Calculated properties

| Formula | Space group | Functional | γ_s [J/m^2] | Work function [eV] |
|---|---|---|---|---|
| TaCaB4 | P6/mmm, no. 191 | PBE, for its lowest face | 1.51 | 3.14 |